DFT results

Ru₅MoSi₄ (P4/mmm)
functional: DFT (r2SCAN)
formation energy per atom: -0.55 eV per atom

CuHo₂Ge₄O₁₂ (P1̄)
functional: DFT (r2SCAN)
formation energy per atom: -2.30 eV per atom

Hf2Co2Pt2ZnAl (P-4m2)
functional: DFT (r2SCAN)
formation energy per atom: -0.77 eV per atom

La4Ge2Br3Cl (Cm)
functional: TM
remark: doubtful: it includes the strain energy of another functional's geometry
formation energy per atom: -1.69 eV per atom

V₁₂CdSr₃O₃₂ (C2/m)
functional: r2SCAN+U
formation energy per atom: -2.53 eV per atom

HfCoPd2 (P4/mmm)
functional: DFT (r2SCAN)
formation energy per atom: -0.53 eV per atom

V2P4S13 (P-1)
functional: r2SCAN+rVV10
formation energy per atom: -0.52 eV per atom

ordered PbS₀.₂₅Se₀.₇₅ (Cmmm)
functional: PET-OMAD-S (machine-learned potential)
formation energy per atom: -0.53 eV per atom

In₂B₂P₃Sb (R3m)
functional: PET-MAD-S 1.6 (machine-learned potential)
formation energy per atom: 0.03 eV per atom

C₂₀H₃₆BrCuN₄ (I4̄m2)
functional: r2SCAN+rVV10
formation energy per atom: -0.09 eV per atom

NiNbFr₂S₄ (Fddd)
functional: r2SCAN+rVV10
formation energy per atom: -1.23 eV per atom

SrAs₃F₁₅ (P2₁2₁2₁)
functional: DFT (r2SCAN)
formation energy per atom: -2.64 eV per atom